DFT results

Q: What does r2SCAN+rVV10 give for PtRb₂I₆ in I4/m?
A: The unit cell volume is 693.0 Å³ and the number of formula units Z is 2.

Task: estimate the PBE result for YLiF₄ in Cmcm.
Answer: volume of the conventional unit cell (Z = 4) 337.0 Å³

Q: What does rev-vdW-DF2 give for WReS2Se2 in P-6m2?
A: The unit cell volume is 116.8 Å³, the number of atoms in the cell is 6 and the volume per atom is 19.47 Å³.

Task: estimate the MACE-MPA-0 (machine-learned potential) result for CuNa₂Cl₃ in I4/mmm.
Answer: cell volume 250.7 Å³, number of formula units Z 2 and volume per atom 20.89 Å³